First-principles data

Ba2AlNbO6 in P63/mmc, (11-22) surface | r2SCAN | surface energy γ: 1.22 J/m^2
monoclinic C$_{8}$H$_{9}$F$_{2}$N$_{3}$O$_{4}$ in P2$_{1}$ | r2SCAN+rVV10 | Bader partial charge averaged over C sites: 0.89 e | Bader partial charge averaged over H sites: 0.20 e | Bader partial charge averaged over O sites: -1.18 e | Bader partial charge averaged over N sites: -0.95 e | Bader partial charge averaged over F sites: -0.67 e
CsZnNpTe3 in Cmcm | r2SCAN+rVV10 | m$_{e}$* along a: 0.17 m₀ | electron m* (∥ c): 1.1 m₀ | electron effective mass m$_{e}$* along the b direction: 4.1 m₀
monoclinic ScHf$_{3}$V$_{8}$ in Cm | r2SCAN | electronic density of states N(E$_{F}$) with SO coupling: 1.16 per eV per atom | E$_{coh}$ (SOC): 4.87 eV/atom
rhombohedral SrMg$_{4}$ZnIn$_{2}$ in R-3m | r2SCAN | elastic constant C$_{11}$: 74.7 GPa | elastic constant C$_{12}$: 33.3 GPa | elastic constant C$_{13}$: 20.5 GPa | elastic constant C$_{33}$: 38.0 GPa | elastic constant C$_{44}$: 18.9 GPa | elastic constant C$_{14}$: -4.3 GPa
Bi9Sb in Cm | r2SCAN+rVV10 | product of resistivity and electron mean free path along the least favourable axis: 123 ×10⁻¹⁶ Ω m²
cubic BaLa$_{2}$O$_{4}$ in Fd-3m | r2SCAN | La–O nearest-neighbor distance: 2.45 Å | Ba–O nearest-neighbor distance: 2.60 Å
trigonal BaMg$_{2}$Bi$_{2}$ in P-3m1, vacant Mg site (VMg) | r2SCAN+rVV10 with HSE06 band edges (remark: further charges may be stable) | (−/2+) level relative to the valence band maximum: 0.03 eV | (−/2+) level's depth below the conduction band minimum: 1.09 eV | (2−/−) level relative to the valence band maximum: 0.07 eV | (2−/−) level's depth below the conduction band minimum: 1.05 eV
amorphous Ge46Te41Se13 | r2SCAN+rVV10 (remark: a learned potential made the glass) | harmonic specific heat at 100 K: 0.199 kJ/(kg K) | harmonic specific heat at 150 K: 0.228 kJ/(kg K) | harmonic specific heat at 200 K: 0.241 kJ/(kg K) | harmonic specific heat at 250 K: 0.247 kJ/(kg K) | harmonic specific heat at room temperature: 0.251 kJ/(kg K) | harmonic specific heat at 400 K: 0.255 kJ/(kg K)
Pb2YPaS6 in R3 | r2SCAN+rVV10 | calculated band gap E$_{g}$: 1.83 eV
hexagonal BaPtP in P-6m2 | r2SCAN | Re ε$_{r}$ at 633 nm wavelength: -6.8 | optical dielectric constant (imaginary part, 633 nm): 9.1
trigonal Y$_{2}$CF$_{2}$ in P-3m1, free holes | HSE06 with spin–orbit coupling | maximum S²σ/τ at room temperature: 21 ×10¹⁰ W/(m K² s) | maximum S²σ/τ at 600 K: 51 ×10¹⁰ W/(m K² s) | maximum S²σ/τ at 900 K: 69 ×10¹⁰ W/(m K² s)
Ba4GaON3 in Pbca | r2SCAN | magnitude of the O quadrupole coupling constant: 0.933 MHz | maximum oxygen nuclear quadrupole resonance (NQR) frequency: 0.261 MHz
tetragonal MnAg$_{3}$Se$_{4}$ in I-42m, ferromagnetic configuration | PBEsol | formation enthalpy: -0.07 eV/atom
monoclinic Rh$_{2}$PdPt$_{6}$ in C2/m | HSE06 | calculated band gap E$_{g}$: 0.00 eV
tetragonal GaP in P4$_{2}$/mnm | r2SCAN shifted to the HSE06 gap | calculated absorption threshold measured from the band-gap energy: 0.85 eV | direct absorption edge (α = 10 μm⁻¹): 3.46 eV | α at 589 nm (direct transitions only): 0.064 per μm | photovoltaic efficiency limit of a 0.5 μm film from direct optical transitions: 7.7 %
rhombohedral NaAg$_{2}$BiBr$_{6}$ in R3 | PBEsol | calculated largest E$_{g}$ near the Fermi energy: 1.988 eV | calculated energy separation between the highest filled and lowest empty states: 1.988 eV
alpha-Al2O3 in R-3c, C on Al's site next to Mg on Al's site | r2SCAN (remark: C_Al–Mg_Al(-4) has rearranged away from the named sites; the host may rearrange around C_Al–Mg_Al(-4); C_Al–Mg_Al(-4) may not be converged; the host may rearrange around C_Al(-3)) | association energy for C$_{Al}$ (q = -3) + Mg$_{Al}$ (q = -1) -> (C$_{Al}$-Mg$_{Al}$) (q = -4) (positive if bound): -0.83 eV
MnZrSe4 in C2/m, at 300 K | r2SCAN+rVV10 | median group velocity v$_{g}$ of the heat carriers in the direction of maximum thermal conductivity: 1.9 km/s | median relaxation time of heat-carrying phonons along the highest-κ direction: 13 ps
cubic LiZrRhPb in F-43m | PBEsol (remark: without LO-TO splitting) | ω$_{max}$(Γ): 370 cm-1
tetragonal ordered Cd$_{0.75}$Zn$_{0.25}$Te in I-42m, substitutional Fe on the Zn site (FeZn) | r2SCAN+rVV10 with HSE06 band edges | number of unpaired electrons per defect of charge +1: 5 | number of unpaired electrons per defect of charge 0: 4 | number of unpaired electrons per defect of charge -1: 3
cubic Sc$_{3}$S$_{4}$ in I-43d | r2SCAN | magnetic moment: 0.00 Bohr magnetons per atom
tetragonal Ta$_{4}$Co$_{4}$Si$_{7}$ in I4/mmm | r2SCAN | modulus of the Co atomic spin moment with SO coupling: 0.15 Bohr magnetons
HfSiO4 in I41/amd, vacancy of Hf next to interstitial H | r2SCAN | metastable (−/0) level relative to the valence band maximum: 0.45 eV | metastable (2−/−) level relative to the valence band maximum: 0.94 eV | metastable (3−/2−) level relative to the valence band maximum: 0.99 eV
Ir2NiSi in I4/mcm | r2SCAN (remark: metallic, and in good metals electrons carry most of the heat) | B/G: 2.57 | longitudinal wave speed c$_{L}$: 5.27 km/s | shear sound velocity: 2.67 km/s | average elastic wave velocity v$_{m}$: 2.99 km/s | θ$_{D}$: 379 K | theoretical minimum κ$_{L}$: 1.1 W m-1 K-1
orthorhombic K$_{2}$AlF$_{5}$·H$_{2}$O in Cmcm, vacant F site (VF), 8e site at (0.2, 0, 0), most favorable growth conditions for the defect | r2SCAN with HSE06 band edges | formation energy with the Fermi level at midgap: 1.45 eV
hexagonal GdMgGa in P-62m | r2SCAN | Mg–Ga nearest-neighbor distance: 2.83 Å | Gd–Ga nearest-neighbor distance: 3.11 Å
TlBaBr3 in Cmcm | r2SCAN+rVV10 | E above hull: 87 meV atom⁻¹ | cohesive energy per atom: 3.63 eV/atom | density: 5.10 g/cm^3 | E$_{form}$ (SOC): -1.790 eV/atom
tetragonal TiNi$_{12}$Ga$_{3}$ in P4/mmm | r2SCAN | magnetic moment: 0.17 Bohr magnetons per atom
monoclinic Rh$_{2}$Zn$_{3}$Ga$_{2}$ in C2/m | r2SCAN | optical reflectivity R at 450 nm: 48 % | optical reflectivity R at 550 nm: 46 % | optical reflectivity R at 633 nm: 45 % | optical reflectivity R at 650 nm: 45 %
trigonal Pr$_{2}$SmN$_{3}$ in P-3m1 | r2SCAN | m$_{h}$ (∥ ab): 0.44 m₀ | hole effective mass along the c axis: 0.47 m₀
monoclinic Ca$_{3}$In$_{4}$Al$_{2}$ in C2/m | r2SCAN | rigidity modulus: 27.5 GPa | Young's modulus: 67.2 GPa | ν: 0.22 | density: 4.52 g/cm^3 | bulk modulus B: 33.2 GPa | universal anisotropic index: 2.0